Computed values

* AlGaN<sub>2</sub> (Cm): r2SCAN meta-GGA volume of the conventional unit cell 261.3 Å³, number of formula units Z 6
* Sr3Zn2O5 (Immm): MACE-MPA-0 (machine-learned potential) volume of the conventional unit cell (Z = 2) 296.2 Å³
* Bi<sub>2</sub>O<sub>6</sub>PtSn (R-3): DFT (PBEsol) volume of the conventional unit cell (hexagonal axes, Z = 3) 428.6 Å³
* α-Sn (Fd-3m): PET-OMat-S (machine-learned potential) volume of the conventional unit cell 294.6 Å³, number of atoms in the cell 8, volume per atom 36.83 Å³
* AgF<sub>4</sub> (I4<sub>1</sub>md): DFT (PBE) volume of the conventional unit cell (Z = 4) 301.4 Å³
* AgAuIn<sub>4</sub>Yb<sub>2</sub> (Amm2): rMS-RPBEl volume of the conventional unit cell (Z = 2) 375.3 Å³
* Au<sub>3</sub>Bi<sub>2</sub>Sn (Cmcm): r²SCAN+rVV10 volume of the conventional unit cell 584.4 Å³, number of formula units Z 4, volume per atom 24.35 Å³
* IrN<sub>2</sub>Rb<sub>2</sub> (P-3m1): r2SCAN meta-GGA volume of the conventional unit cell (Z = 1) 124.9 Å³, volume per atom 24.98 Å³
* Sc2NiAs (P21/m): r²SCAN+rVV10 volume of the conventional unit cell (8 atoms) 140.6 Å³
* ThCr2Si2-type LaCo2Si2 (I4/mmm): DFT (PBEsol) volume of the conventional unit cell (Z = 2) 155.6 Å³
* Ta4Mo (R-3m): OFR2 volume of the conventional unit cell (hexagonal axes) 258.6 Å³, number of formula units Z 3
* Be<sub>4</sub>Cd<sub>2</sub>SSe<sub>5</sub> (P1): r2SCAN meta-GGA volume of the conventional unit cell (12 atoms) 239.4 Å³
* CuHS (P2<sub>1</sub>3): r2SCAN meta-GGA volume of the conventional unit cell (12 atoms) 188.6 Å³
* LaSc7 (Fm-3m): r2SCAN meta-GGA volume of the conventional unit cell 838.4 Å³, number of atoms in the cell 32
* AsSiV<sub>6</sub> (Pm-3): DFT (PBE) volume of the conventional unit cell (8 atoms) 105.0 Å³
* TaW<sub>3</sub> (Cmcm): r²SCAN+SOC volume of the conventional unit cell 261.4 Å³, number of formula units Z 4
* Pb2HgS2Te (P3m1): PET-OMAD-S (machine-learned potential) volume of the conventional unit cell 180.8 Å³, number of formula units Z 1
* Mo<sub>2</sub>Ta<sub>3</sub>W<sub>3</sub> (Immm): DFT (PBEsol) volume of the conventional unit cell (Z = 2) 259.5 Å³
* Ni<sub>4</sub>SbSn<sub>3</sub> (C2/m): r2SCAN meta-GGA volume of the conventional unit cell (32 atoms) 544.0 Å³
* S<sub>6</sub>SbTe<sub>2</sub> (C2/m): vdW-DF-cx volume of the conventional unit cell 429.8 Å³, number of formula units Z 2
* CuAuAl2S4 (I-42m): HSE06 hybrid DFT volume of the conventional unit cell 315.7 Å³, number of formula units Z 2
* BeSe<sub>2</sub>Te<sub>2</sub>Zn<sub>3</sub> (Pmm2): r2SCAN meta-GGA volume of the conventional unit cell (Z = 1) 192.7 Å³, volume per atom 24.09 Å³
* F<sub>6</sub>InRu (R-3m): r2SCAN meta-GGA (remark: not the ground state) volume of the conventional unit cell (hexagonal axes) 365.9 Å³, number of atoms in the cell 24
* Cd<sub>3</sub>S<sub>2</sub>Se (R3m): PET-OMat-S (machine-learned potential) volume of the conventional unit cell (hexagonal axes) 985.2 Å³, number of atoms in the cell 36